crystal; space group; method; result
tetragonal dimolybdenum boride; -; r2SCAN; "conventional cell volume 145.7 Å³; number of formula units Z 4"
monoclinic Ag2Bi2Ca2Ge2H2O2S7; P2_1/m; r2SCAN+rVV10; "cell volume V 714.4 Å³; number of formula units Z 2; volume per atom 18.80 Å³"
trigonal Ag8Pd; P-3m1; SG4; "unit cell volume 147.3 Å³; number of atoms in the cell 9"
orthorhombic Cs3O4Pa; Pmmm; r2SCAN; unit-cell volume (8 atoms) 191.8 Å³